1. NbSe3 (space group P21/m): rev-vdW-DF2, Reuss's bound, as under hydrostatic pressure bulk modulus B<sub>0</sub> 41 GPa
2. CuGaTeSe (space group I212121), electrons: HSE06 + spin-orbit coupling thermoelectric power (TEP) at 900 K with doping of 1e+18 per cubic centimetre -408 μV K⁻¹, thermoelectric power (TEP) at 900 K with doping of 1e+19 per cubic centimetre -232 μV K⁻¹, thermoelectric power (TEP) at 900 K with doping of 1e+20 per cubic centimetre -135 μV K⁻¹
3. Ta<sub>4</sub>ZnAlN<sub>2</sub> (space group P-6m2, #187), at the lattice parameters of V<sub>4</sub>ZnAlN<sub>2</sub>: DFT-HSE06 calculated bandgap energy 0.00 eV
4. TiVB<sub>2</sub> (space group Pmc2<sub>1</sub>, #26), periodic 2/2 multilayer: DFT-PBEsol heat of formation -0.89 eV atom⁻¹
5. Hf<sub>2</sub>Rh<sub>4</sub>Pt<sub>2</sub>B (space group I4/mmm, #139): DFT-r2SCAN mean Hf Bader volume 12.2 Å3, mean Rh Bader volume 16.1 Å3, mean Pt Bader volume 18.4 Å3, mean B Bader volume 5.3 Å3
6. Pt<sub>2</sub>AgAu<sub>5</sub> (space group I4/mmm, #139): TM heat of formation 0.01 eV atom⁻¹
7. benitoite-type BaSi<sub>4</sub>O<sub>9</sub> (10-12): DFT-r2SCAN γ<sub>surf</sub> 1.22 J/m^2
8. titanite-type CaGe<sub>2</sub>O<sub>5</sub> (1 0 -1) (space group C2/c, #15), terminated by half a layer of GeO<sub>2</sub> over O, from the bulk band edges: DFT-r2SCAN E<sub>vac</sub> − E<sub>CBM</sub> 3.65 eV